Simulation summary

Compound, Symmetry, System, Method, Remark, Result
SnZrRh₂, "I4/mmm, no. 139", -, r²SCAN, -, reflectance at 450 nm 56 %; reflectance at 550 nm 55 %; reflectance at 633 nm 50 %; reflectance at 650 nm 49 %
AgKO, "I4/mmm, no. 139", "V_K center, in the growth that favours it most", r2SCAN with HSE06 band edges, further charges may be stable, formation energy E_f of the defect with charge 0 for a Fermi level at the top of the valence band 2.07 eV; formation energy E_f of the defect with charge -1 for a Fermi level at the top of the valence band 2.91 eV
MgCaB₁₄, "Imma, no. 74", -, r²SCAN, -, principal component of the electric field gradient at the calcium site 4.00 ×10²¹ V/m²; asymmetry parameter η of the Ca EFG tensor 0.66; modulus of the calcium nuclear quadrupole coupling e²Qq/h 3.95 MHz; highest nuclear quadrupole resonance frequency of calcium 0.807 MHz; principal component of the electric field gradient at the magnesium site -3.45 ×10²¹ V/m²; asymmetry parameter η of the Mg EFG tensor 0.92
Cs2AcPu3O12, C2/m, -, r2SCAN+U, -, net magnetization 0.28 μ_B/atom
SrAs2P, C2/m, -, HSE06, -, theoretical Eg^dir 0.14 eV; theoretical band gap with SOC 0.14 eV
SrGa₂P₄O₁₄, "P1̄, no. 2", "(112) surface, half a plane of O termination above O", r²SCAN, -, change in distance of the outermost O atoms from the slab midplane on relaxation -0.13 Å
Al₃Ga₄Th₂, "Cmce, no. 64", -, "the Boltzmann equation for a metal (r2SCAN, scaled by Ziman's formula, with PBEsol's spin-orbit correction)", -, "phonon-limited resistivity at 77 K from the Ziman formula (r2SCAN, including any spin-orbit correction) 5.68 μΩ·cm"
Pn-3m Cu2O(111) on 6H SiC(0001)B, -, -, r2SCAN+rVV10, -, W_sep 4.41 J/m2; minimum interfacial distance 1.87 Å; interface dipole Δ -1.57 eV